Q: What does DFT-PBEsol give for Sc2InN3 (I4/mmm) (+1.5% biaxial strain in the (001) plane, other dimensions held)?
A: The energy relative to the unstrained cell is 7.153 meV/atom and the mean in-plane stress, positive in tension is 6.563 GPa.

Q: What does EAM (force field) give for TiZr2Al (R-3m) (-0.8% uniaxial strain along [11-20])?
A: The energy relative to the unstrained cell is 0.183 meV/atom and the uniaxial stress, positive in tension is -0.336 GPa.